- Sr2MgAg in No. 38: r²SCAN energy above hull 53 meV/atom, cohesive energy 2.18 eV/atom, density 3.59 g/cm³
- K2Si2S5 in No. 15: r2SCAN+rVV10 energy above hull 0.0 meV/atom, cohesive energy 4.15 eV/atom, density 2.14 g/cm³
- C10H10Cl2N2S2Zn in No. 15: r2SCAN+rVV10 energy above hull 202 meV/atom, cohesive energy 4.67 eV/atom, density 1.83 g/cm³
- LiMn2TiO6 in No. 1: r2SCAN+U energy above hull 54 meV/atom, density 4.42 g/cm³